{"formula": "Y2Te3", "sg": "Ia-3", "xc": "the study of doping limits (r²SCAN+rVV10, against HSE06's band edges)", "p-type doping limit above the valence-band top [eV]": 0.05, "n-type doping limit below the conduction-band bottom [eV]": -0.04}
{"formula": "Tb7BiO12", "sg": "Pcca", "xc": "the study of doping limits (r²SCAN, against HSE06's band edges)", "p-type doping limit above the valence-band top [eV]": 0.11, "n-type doping limit below the conduction-band bottom [eV]": 1.86}